| Crystal | Space group | System | Functional | Result |
|---|---|---|---|---|
| Ga1 Mn1 O5 Sr2 | Fmmm | - | r²SCAN+U | shear modulus 60.3 GPa; Young's modulus 155 GPa; Poisson ratio 0.29; density 5.23 g/cm³; hydrostatic bulk modulus 121 GPa; universal anisotropy index 0.18 |
| C-type yttrium(III) oxide | - | hydrogen interstitial defect, in the growth that favours it most | r²SCAN with HSE06 band edges | formation energy with Fermi level at valence band top (charge +1) -1.97 eV; formation energy with Fermi level at valence band top (charge -1) 4.79 eV |